Simulation summary

Cs3Cu8Se6 [C2/m] was studied in r2SCAN meta-GGA, where its unit cell volume (34 atoms) equals 765.3 Å³.

NbW2 [P-3m1] was studied in DFT (PBEsol), where its volume of the unit cell (Z = 1) equals 48.48 Å³ and its volume per atom equals 16.16 Å³.

Within HSE06 hybrid DFT, Co5CuAg6 [Cmmm] is found to have a conventional cell volume (24 atoms) of 369.1 Å³.

Fe4CoPd6Pt7 [Pmm2] was studied in r2SCAN meta-GGA, where its unit-cell volume equals 258.8 Å³, its number of formula units Z equals 1 and its volume per atom equals 14.38 Å³.